Calculated properties

r2SCAN+rVV10 run on monoclinic ZnN2H4Te (space group P2_1) (remark: without LO-TO splitting) finished: highest Γ-point phonon frequency = 3431 cm-1